DFT-r2SCAN gives Pt4Cd3Al (P4/mmm) a N(E_F) with SOC of 0.27 per eV per atom. r2SCAN+U predicts that PbV₆O₁₁ (C2/m, #12) has a N(E_F) with SOC of 0.07 per eV per atom. DFT-r2SCAN predicts that BiSc₄N₂S (P6̄m2, #187) has a N(E_F) with SOC of 0.53 per eV per atom. DFT-r2SCAN gives Hf₂IrGe (P2₁/m, #11) a N(E_F) with SOC of 0.63 per eV per atom. DFT-r2SCAN predicts that Ir2AuZn8 (Cmmm) has a N(E_F) with SOC of 0.35 per eV per atom. DFT-r2SCAN predicts that TiSbS₂ (C2/c, #15) has a N(E_F) with SOC of 0.49 per eV per atom. DFT-r2SCAN predicts that Sc₂RuPtGa₄ (Amm2, #38) has a N(E_F) with SOC of 0.60 per eV per atom. DFT-r2SCAN predicts that Ca₂TlN (Cmcm, #63) has a N(E_F) with SOC of 0.28 per eV per atom. DFT-r2SCAN predicts that MgAuIn (F4̄3m, #216) has a N(E_F) with SOC of 0.38 per eV per atom. DFT-r2SCAN gives Mg₂IrSi₂ (C2/m, #12) a N(E_F) with SOC of 0.26 per eV per atom and a binding energy per atom relative to free atoms (SOC included) of 4.30 eV/atom. r2SCAN+rVV10 predicts that NaTl3Pa2S6 (C2/m) has a N(E_F) with SOC of 0.44 per eV per atom. DFT-r2SCAN predicts that Gd₂YMg₃AgAu₂ (Amm2, #38) has a N(E_F) with SOC of 0.67 per eV per atom. r2SCAN+rVV10 gives Ba₂ScAg₃Bi₄ (P4̄m2, #115) a N(E_F) with SOC of 0.48 per eV per atom. DFT-r2SCAN predicts that La₃Ni₂RhPt₆ (R3̄m, #166) has a N(E_F) with SOC of 0.61 per eV per atom and a binding energy per atom relative to free atoms (SOC included) of 5.61 eV/atom. r2SCAN+rVV10 gives Y₅Ni₂Te₂ (Cmcm, #63) a N(E_F) with SOC of 0.81 per eV per atom. DFT-r2SCAN gives HfZrBiP (P63mc) a N(E_F) with SOC of 0.22 per eV per atom.